At the r2SCAN + spin-orbit coupling level, Na2PdF4 (space group P21/c) shows an undoped electrical conductivity over relaxation time at 900 K of 0.00069 ×10¹⁸ per Ω m s. According to hybrid DFT (HSE06), substitutional chromium on the arsenic site (Cr_As) in BaAs2O6 (space group C2/c) (reduced coordinates (0, 0.69, 0.25), position 4e) has a donor level (+/0) above Ev of 1.20 eV, a donor level (+/0) below Ec of 3.80 eV, an acceptor level (0/-) above Ev of 2.92 eV, an acceptor level (0/-) below Ec of 2.08 eV, a double acceptor level (-/2-) above Ev of 3.46 eV and a double acceptor level (-/2-) below Ec of 1.54 eV. At the r2SCAN with HSE06 band edges level, substitutional lanthanum on the calcium site (La_Ca) in Ca4NiO6 (space group R-3c) (reduced coordinates (0.37, 0, 0.25), position 18e) (remark: further charges may be stable) shows a ZPL for capture of a valence-band hole (initial charge state 0) of 2.11 eV, a relaxation energy E_rel (hole capture, initial charge 0) of 0.73 eV, an average phonon energy ⟨ħω⟩ for hole trapping at a defect of charge 0 of 55 meV, a HR factor S, lower limit (h⁺ capture, charge state 0) of 13.1, a crossing-point barrier for nonradiative multiphonon hole capture by the center in charge state 0 of 0.66 eV and a free-to-bound emission peak (radiative hole capture, initial q = 0) of 1.38 eV. According to DFT (r2SCAN), Mg2In (space group Immm) has a bulk modulus B0 of 46 GPa. At the hybrid DFT (HSE06) level, Ba3Te2O9 (space group P63/mmc) shows a calculated smallest direct gap of 4.49 eV, a calculated energy gap including spin-orbit interaction of 4.50 eV and a calculated smallest same-k valence-to-conduction gap with SOC of 4.50 eV. At the DFT-PBEsol level, BaSrLi2S2F2 (space group P4mm) shows an E_f of -2.53 eV atom⁻¹. At the MACE-MPA-0 (machine-learned potential) level, YLuLa2O6 (space group P-3m1) shows an E_f of -3.42 eV atom⁻¹. At the hybrid DFT (HSE06) level, MnPd2Te2 (space group Ibam) shows a calculated energy gap of 0.00 eV. At the DFT (r2SCAN) level, Ni3PtSi2 (space group P4mm) shows a 450 nm reflectance of 49 %, a 550 nm reflectance of 51 %, a 633 nm reflectance of 53 % and a 650 nm reflectance of 53 %. Experimentally, PbFe0.5Nb0.5O3 (alloy, rhombohedral perovskite, R3) has an ordered moment of 2.55 μB (polycrystal, for Fe, 4.2 K, neutron diffraction). At the PBEsol+SOC level, Pb2FeNbO6 (space group Fm-3m) shows a largest local spin magnetic moment μ_spin of 3.937 μ_B and a largest magnitude of the atomic orbital moment μL of 0.024 μ_B. According to DFT (r2SCAN), the (12-1) surface of TlAg47S24 (space group Pm) has a surface energy per unit area of 0.39 J m⁻². According to r2SCAN+rVV10, C16H16N4O3 (space group P-1) has an E_above_hull of 246 meV per atom, an E_coh of 4.97 eV atom⁻¹ and a calculated density of 1.42 g/cm^3. According to PET-OMat-S (machine-learned potential), Sc2Ru2Al (space group Immm) ((001) plane strained biaxially by +1.6%) has a lowest optical phonon frequency at Γ (imaginary shown as negative) of 119.5 cm-1. According to SCAN, Mn (space group R-3m) (external pressure of 15 GPa) has a D(E) averaged from about 0.2 eV below to about 0.2 eV above EF of 1.192 states/eV per atom and a mean Fermi speed of 3.106 10⁵ m/s. At the DFT (r2SCAN) level, U2Ni21B6 (space group Fm-3m) shows a Vzz(U) of 0.00 ×10²¹ V/m², a Vzz(B) of 0.29 ×10²¹ V/m², an asymmetry parameter of the electric field gradient at B of 0.00, a B quadrupolar coupling constant CQ (absolute value) of 0.285 MHz and a frequency of the uppermost B NQR line of 0.143 MHz. According to r2SCAN+rVV10 shifted to the HSE06 gap, C19H11N3 (space group P-1) has a refractive index n (λ → ∞) of 2.00, an electronic dielectric constant of 4.01, a n at 589 nm of 2.34, a birefringence Δn at long wavelengths of 0.764, a birefringence Δn at 589 nm of 1.418 and a direct-transition absorption onset at α = 1 × 10⁴ cm⁻¹ of 2.51 eV. According to DFT (r2SCAN), CuGeSiP3 (space group Cm) has a Δa/a0 in percent at a ΔV/V0 of 1% of 0.32, a per cent change in b-axis length for a unit-cell volume change of 1 per cent of 0.34 and a percent change in lattice parameter c per 1% change in volume of 0.34. At the hybrid DFT (HSE06) level, SrPdO3 (space group P63mc) shows a calculated density of 5.726 g/cm^3, a nearest-neighbor distance averaged over all atoms of 2.088 Å, an a-axis length of 5.533 Å, a unit-cell parameter c of 5.295 Å and an average distance from the Pd site to its 6 nearest neighbors of 1.987 Å. At the DFT (r2SCAN) level, WRh2Zn (space group P4/mmm) shows a σ_abs/V for a small spherical nanoparticle in water at λ = 400–700 nm of 11 μm²/μm³ and a σ_abs/V for a small spherical nanoparticle in water at λ = 700–1350 nm of 4.7 μm²/μm³. At the r2SCAN+rVV10 level, C4H6CuN8 (space group P21/c) shows a magnetic moment on the copper atom of 0.67 μ_B. According to r2SCAN+rVV10, TaPtNi2 (space group P4/mmm) has an average volume per atom of 13.2 A^3/atom. At the HSEsol level, Ga2AlN2P (space group P3m1) (+1% biaxial strain in the (11-20) plane) shows a calculated energy gap of 0.00 eV. According to r2SCAN with HSE06 band edges, substitutional aluminum on the silicon site (Al_Si) in Ca2ZrTiSi2O10 (space group P-1) (in the growth limit that most favours this defect) has a formation energy at the VBM for charge state +2 of 0.93 eV and a formation energy at the VBM for charge state -1 of 3.26 eV. At the DFT (r2SCAN) level, Er(ClO4)3 (space group P63/m) shows a Pugh's ductility index (B/G) of 1.76, a longitudinal wave speed cL of 4.08 km/s, a transverse speed of sound of 2.32 km/s, an average speed of sound of 2.58 km/s, a θ_Debye of 329 K and a minimum phonon thermal conductivity of 0.89 W m⁻¹ K⁻¹. At the r2SCAN+rVV10, for the best-conducting or the mean polarisation level, K2MgAu2 (space group Immm) shows a lowest plasmon excitation energy (polarization-averaged or polarized along the best-conducting direction) of 7.28 eV. At the a learned potential level, amorphous As18Ge26S46Si10 shows a mass density (ρ) of 3.146 g/cm^3, an atomic density of 37.953 atoms/nm³ and an average CN of 2.857. At the MACE-MPA-0 (machine-learned potential) level, Pd2In3 (space group P-3m1) ([0001] axis strained uniaxially by +2.4%) shows a lowest optical phonon frequency at Γ (imaginary shown as negative) of 78.72 cm-1. According to DFT (LDA), CoAu (space group P4/nmm) has a net spin moment of 0.80 μB per atom. At the DFT (r2SCAN) level, Er2CoAl3 (space group P63/mmc) shows a Fermi-level density of states of 0.47 per eV per atom. At the DFT (r2SCAN) level, the (20-23) surface plane of hcp Gd (space group P63/mmc) shows a surface energy per unit area of 1.02 J m⁻². At the DFT-PBEsol level, La3Pd4Zn4 (space group Immm) shows an average volume per atom of 19.8 A^3/atom. According to DFT (r2SCAN), BaAu2ZnAl (space group I-4m2) has a number of 5p electrons per barium atom in filled states of 6.0, a centroid of the occupied Ba 5p PDOS (EF = 0) of -13.63 eV, a number of 5d electrons per gold atom in filled states of 9.7, a centroid of the occupied Au 5d PDOS (EF = 0) of -4.99 eV, a number of 3d electrons per zinc atom in filled states of 10 and a centroid of the occupied Zn 3d PDOS (EF = 0) of -7.58 eV.